{"formula": "SbSi2TaO8", "sg": "No. 119", "xc": "GGA-PBE", "cell volume (24 atoms) [Å³]": 275.9}
{"formula": "V2Pd8NiRu", "sg": "No. 12", "xc": "r²SCAN", "cell volume (24 atoms) [Å³]": 336.2}
{"formula": "Ba12MgZn5", "sg": "No. 71", "xc": "r²SCAN", "cell volume (36 atoms) [Å³]": 1636}
{"formula": "lillianite Pb3Bi2S6", "xc": "HSE06+D3", "cell volume [Å³]": 1090, "number of atoms in the cell": 44}
{"formula": "Cd3Zn2S5", "sg": "Cm", "xc": "PET-OMAD-S (machine-learned potential)", "cell volume [Å³]": 447.1, "number of formula units Z": 2}
{"formula": "Pb3Sn3Se4Te2", "sg": "No. 12", "xc": "r²SCAN", "cell volume (24 atoms) [Å³]": 724.8}
{"formula": "MgAl14O18(NO3)2(OH)6", "sg": "No. 148", "xc": "r2SCAN+rVV10", "cell volume (hexagonal axes, 159 atoms) [Å³]": 1388}
{"formula": "Na11LiCd6Ge6S24", "sg": "No. 1", "xc": "r2SCAN+rVV10", "cell volume (Z = 1) [Å³]": 1176}
{"formula": "Cs2MgPbCl6", "sg": "No. 225", "xc": "r2SCAN50", "cell volume (40 atoms) [Å³]": 1208}
{"formula": "RuCuAl4", "sg": "P4/mmm", "xc": "r²SCAN", "cell volume (Z = 1) [Å³]": 98.69, "volume per atom [Å³]": 16.45}
{"formula": "Cd2Pb2S3Te", "sg": "No. 160", "xc": "r²SCAN", "cell volume (hexagonal axes) [Å³]": 784.0, "number of formula units Z": 3}
{"formula": "SnReS4", "sg": "No. 187", "xc": "PBE+D3(BJ)", "cell volume [Å³]": 117.7, "number of formula units Z": 1, "volume per atom [Å³]": 19.62}